## La2PdIn8 (P4/mmm)
DFT (r2SCAN) results
magnetic moment: 0.00 μB per formula unit

## iron(II) dithionate (P-1)
r2SCAN+U results
magnetic moment: 0.00 μB per formula unit